With the study of adsorption in HSE06 (starting from r2SCAN's structures), we obtain for a (001) slab of Tl₃BiTe [P4/nmm] (slab: large) an adsorption energy E_ads of H at the HSE06 level of 0.21 eV.

Calculations on a (011̄11) slab of SrSn₃Se₄ [R3̄m] (slab: large) with the study of adsorption in HSE06 (starting from r2SCAN+rVV10's structures) yield an adsorption energy E_ads of H at the HSE06 level of 1.16 eV.